Computed values

Compound & Symmetry & Method & Result \\
\hline
cobaltite (CoAsS) & - & DFT-r2SCAN & max. EO coefficient r$_{ij}$ 1.09 pm/V; maximum n³r 87.4 pm/V; largest electro-optic n³r normalised to the permittivity along the field 3.80 pm/V \\
AsS2 & P21 & r²SCAN and r²SCAN+rVV10 & max. EO coefficient r$_{ij}$ 3.77 pm/V; maximum n³r 65.3 pm/V; largest electro-optic n³r normalised to the permittivity along the field 8.80 pm/V \\
Sb$_3$AsS$_6$ & Pmc2$_1$ & r²SCAN and r²SCAN+rVV10 & max. EO coefficient r$_{ij}$ 35.4 pm/V; maximum n³r 1297 pm/V; largest electro-optic n³r normalised to the permittivity along the field 14.9 pm/V \\
RuAsP & Pmn2$_1$ & DFT-r2SCAN & max. EO coefficient r$_{ij}$ 2.31 pm/V; maximum n³r 191 pm/V; largest electro-optic n³r normalised to the permittivity along the field 6.73 pm/V \\
CuYSeS & P3m1 & DFT-r2SCAN & max. EO coefficient r$_{ij}$ 3.40 pm/V; maximum n³r 74.9 pm/V; largest electro-optic n³r normalised to the permittivity along the field 7.11 pm/V \\
sodalite-type Al$_6$Ca$_4$O$_{13}$ & - & DFT-r2SCAN & max. EO coefficient r$_{ij}$ 0.89 pm/V; maximum n³r 3.74 pm/V; largest electro-optic n³r normalised to the permittivity along the field 0.59 pm/V; index of refraction (n) 1.612 \\
Tl$_3$AsO$_4$ & P6$_3$ & DFT-r2SCAN & max. EO coefficient r$_{ij}$ 8.50 pm/V; maximum n³r 77.9 pm/V; largest electro-optic n³r normalised to the permittivity along the field 4.61 pm/V \\
Be2TeS & I-42d & DFT-r2SCAN & max. EO coefficient r$_{ij}$ 0.45 pm/V; maximum n³r 6.96 pm/V \\
Zn$_4$Te$_3$Se & P$\bar{4}$3m & r²SCAN and r²SCAN+rVV10 & max. EO coefficient r$_{ij}$ 3.69 pm/V; maximum n³r 76.1 pm/V; largest electro-optic n³r normalised to the permittivity along the field 7.46 pm/V; index of refraction (n) 2.744 \\
Nb$_2$CaF$_{12}$ & C2 & r²SCAN and r²SCAN+rVV10 & max. EO coefficient r$_{ij}$ 0.62 pm/V; maximum n³r 2.13 pm/V; largest electro-optic n³r normalised to the permittivity along the field 0.37 pm/V \\
Ba$_4$OBr$_6$ & P6$_3$mc & r²SCAN and r²SCAN+rVV10 & max. EO coefficient r$_{ij}$ 0.65 pm/V; maximum n³r 3.93 pm/V; largest electro-optic n³r normalised to the permittivity along the field 0.49 pm/V \\
MoNb$_{12}$O$_{33}$ & P1 & DFT-r2SCAN & max. EO coefficient r$_{ij}$ 0.84 pm/V; maximum n³r 9.95 pm/V; largest electro-optic n³r normalised to the permittivity along the field 0.22 pm/V \\
AlInCu$_2$S$_4$ & I$\bar{4}$ & DFT-r2SCAN & max. EO coefficient r$_{ij}$ 1.80 pm/V; maximum n³r 32.7 pm/V; largest electro-optic n³r normalised to the permittivity along the field 3.51 pm/V \\
AgBaB$_3$S$_6$ & Cc & DFT-r2SCAN & max. EO coefficient r$_{ij}$ 3.72 pm/V; maximum n³r 30.1 pm/V; largest electro-optic n³r normalised to the permittivity along the field 4.48 pm/V \\
MgCdTe2 & Cm & r²SCAN and r²SCAN+rVV10 & max. EO coefficient r$_{ij}$ 4.34 pm/V; maximum n³r 64.6 pm/V; largest electro-optic n³r normalised to the permittivity along the field 7.45 pm/V \\
ZnSrOSe & Cmc2$_1$ & DFT-r2SCAN & max. EO coefficient r$_{ij}$ 1.46 pm/V; maximum n³r 13.2 pm/V; largest electro-optic n³r normalised to the permittivity along the field 1.66 pm/V \\